| compound | symmetry | case | theory | remark | result |
|---|---|---|---|---|---|
| (100)-oriented VCo4Ga3 surface | #139 | 4.0 Å film | PBEsol | - | ⟨d_NN⟩ 2.361 Å; separation of the film's two opposite outermost atomic planes 2.622 Å; shortest nearest-neighbor distance 2.230 Å |
| BiSbO3 | #33 | - | LDA | doubtful: it includes the strain energy of another functional's geometry | E_f -1.6 eV/atom |
| Sc4MgSnC2 | #187 | - | r2SCAN | - | V_zz(C) 0.55 ×10²¹ V/m²; asymmetry parameter η of the C EFG tensor 0.00 |
| Ti6CrGa5 | #71 | - | r2SCAN | - | average Bader charge of Ti 0.97 e; average Bader charge of Cr -0.45 e; average Bader charge of Ga -1.08 e |
| BaPt2GeSi | P4/nmm | - | r2SCAN | - | calculated density 10.4 g cm⁻³ |
| luzonite-type In3GaAs4 | #215 | C incorporated on the As sublattice (C_{As}) | the study of a defect (r2SCAN+rVV10, against HSE06's band edges) | - | defect formation energy (DFE) with E_F at the center of the band gap, under defect-favoring growth conditions 2.39 eV |
| CaCu6As2 | #123 | - | r2SCAN | metallic, and in good metals electrons carry most of the heat | Pugh's ratio B/G 3.54; longitudinal sound velocity 4.06 km/s; transverse sound velocity 1.84 km/s; average speed of sound 2.07 km/s; θ_Debye 249 K; amorphous limit of the lattice thermal conductivity 0.70 W/m-K |
| K2Sc2US6 | #12 | - | r2SCAN+rVV10 | - | average volume per atom 26 A^3/atom |
| (101)-oriented C6H3Li2N3O7 surface | #4 | O-terminated, with Li and OH beneath | r2SCAN+rVV10 | - | Δz of surface O (positive away from the slab center) 0.11 Å |
| RbCaPuCl6 | P-31c | - | HSE06 | - | calculated smallest direct gap 3.71 eV |
| MgTa2Co3Sb3 | #9 | - | HSE06 | - | calculated band gap 1.5 eV |
| a-InGaZnO$_4$ | - | substitutional Sn on the In site | HSE06 | this method failed its lab check; a learned potential made the glass; often metastable | CTL standard deviation across sites, (+1/-1), relative to E_VBM 0.20 eV |
| cubic CaF2 (111) on a tetragonal TiAl (001) substrate | - | - | r2SCAN+rVV10 | this method missed its lab check | static relative permittivity of the film normal to the interface 6.93 |
| orthorhombic SrSi6N8 (100) on a TiO2 (100) (P4_2/mnm) substrate | - | - | r2SCAN+rVV10 | - | work of separation 2.98 J/m^2; shortest distance across the interface 1.62 Å; interface dipole -0.11 eV |
| TaRh | Pnma | - | PBEsol | - | density of electronic states g(E) within roughly 0.2 eV on either side of the Fermi level 0.586 states/eV per atom; modulus of rigidity (Hill average) 81.48 GPa; VRH Young's modulus 219.7 GPa; Poisson's ratio (Hill) 0.348; longitudinal acoustic velocity (polycrystalline average) 4.819 km/s; aggregate shear-wave velocity V_S 2.324 km/s |
| Y5IrPd2 | #55 | - | r2SCAN | - | unscreened Drude plasma energy 2.58 eV; smallest principal Drude plasma energy ħω_p 2.02 eV; energy of the lowest-lying plasmon 12.23 eV; LSPR quality factor −ε′/ε″ (λ = 633 nm) 0.32; solar absorptance α_s (opaque) 44 %; T_vis of a 10 nm film 38 % |
| AgAlTe2 | #122 | Rh incorporated on the Al sublattice (Rh_{Al}), 1 in 8 | r2SCAN+D3(BJ)-ATM | - | net spin magnetisation per cell 2 μ_B; highest spin moment of any atom 1.042 μ_B |
| NaCmTiO4 | #129 | - | r2SCAN | - | ΔE_hull 6 meV/atom; atomization energy per atom 6.14 eV/atom; calculated density 7.08 g cm⁻³; net magnetic moment 0.00 μB per formula unit; heat of formation with spin-orbit effects included -3.140 eV/atom |
| Ti2GeO6 | P-31m | - | PBEsol | - | calculated band gap 1.3 eV |
| BaSrFeRuO6 | #216 | 1 + 1 superlattice | HSE06 | not the ground state | E_f -2.1 eV/atom |
| CeDy2TmN4 | #10 | - | r2SCAN | - | average volume per atom 15 A^3/atom |
| Ti10Sb7 | #162 | - | r2SCAN | - | imaginary part of the dielectric constant due to interband transitions at 3 eV 11; imaginary part of the dielectric constant due to interband transitions at 5 eV 11 |
| SnGe3O8 | #65 | - | r2SCAN | - | average volume per atom 10 A^3/atom |
| CdGeN2 | I-42d | -0.8% biaxial strain in the (001) plane | r2SCAN | - | strain energy per atom 0.937 meV/atom; ⟨σ_∥⟩ (tension positive) -1.363 GPa |
| α-LiAlSi2O6 | - | B incorporated on the Si sublattice (B_{Si}), in the growth that favours it most | r2SCAN with HSE06 band edges | further charges may be stable | formation energy (E_F = E_g/2) 0.11 eV |
| Tl2CuCl2F2 | #64 | - | r2SCAN+U+rVV10 | - | AFM–PM transition temperature T_N 14 K; mean-field critical temperature 20 K; paramagnetic Curie–Weiss temperature 11 K; spin wave (SW) bandwidth W_SW 19 meV; fastest spin-wave speed 2.5 km/s; spin-wave velocity along the slowest direction 2.0 km/s |
| Sr3WO6 | #148 | Sr interstitial (Sr_{i}) | r2SCAN with HSE06 band edges | further charges may be stable | ZPL for capture of a valence-band hole (initial charge state +1) 3.42 eV; reorganization energy for hole capture by the q = +1 defect 1.03 eV; average phonon energy for hole capture in charge state +1 76 meV; lower bound on the Huang–Rhys factor S for hole capture in charge state +1 13.7; crossing-point barrier for nonradiative multiphonon hole capture by the center in charge state +1 1.37 eV; peak photon energy emitted if hole capture by the +1 charge state is radiative 2.38 eV |
| C6H13CdNO9 | #4 | - | r2SCAN+rVV10 | - | average Bader charge of N -1.20 e; average Bader charge of H 0.42 e; average Bader charge of Cd 1.42 e; average Bader charge of C 0.93 e; average Bader charge of O -1.25 e |
| AgCrTiS4 | #10 | - | r2SCAN | - | incompressibility 60 GPa |
| NaCrSe2 | #164 | Mn incorporated on the Cr sublattice (Mn_{Cr}), 1 in 9 | PBEsol | - | substitutional energy 0.6 eV |
| RbLiHfS3 | #63 | - | r2SCAN | - | Pugh's ratio B/G 1.39; longitudinal sound velocity 4.14 km/s; transverse sound velocity 2.51 km/s; average speed of sound 2.77 km/s; θ_Debye 291 K; amorphous limit of the lattice thermal conductivity 0.63 W/m-K |
| MgGaON | #29 | - | r2SCANh, of the electrons alone, at long wavelengths | - | birefringence 0.102; refractive index 1.966 |